Simulation summary

Compound; Space group; Functional; Smallest vertical gap relative to the band gap Eg, both from DD-r2SCANH [eV]
NaGeB3; R-3m; DD-r²SCANH with spin-orbit coupling; 0.31
BeGa2Se4; I-4; DD-r²SCANH with spin-orbit coupling; 0.00
PtPbBr6; C2/c; DD-r²SCANH with spin-orbit coupling; 0.03
Cu2SiSe3; Cc; DD-r²SCANH with spin-orbit coupling; 0.00
InZnCdSbTe2; Cm; DD-r²SCANH with spin-orbit coupling; 0.00
chalcopyrite GaCuSe2; -; DD-r²SCANH with spin-orbit coupling; 0.00